Calculated properties

According to DFT-PBEsol, SnTaS2 (P63/mmc) has a total magnetic moment per atom of 0.00 Bohr magnetons per atom.